Computed values

Q: What does a calculation of effective masses (r2SCAN on HSE06's structure, without spin-orbit coupling) give for wurtz-stannite Li2CdGeO4?
A: The density-of-states mass of the electrons is 0.37 mₑ, the density-of-states mass of the holes is 6.88 mₑ, the mean hole mass is 2.77 mₑ, the electrons' least distance to the next band, among the states near their edge is 2.69 eV, the electron mass in the lightest direction is 0.34 mₑ and the electron mass in the heaviest direction is 0.42 mₑ.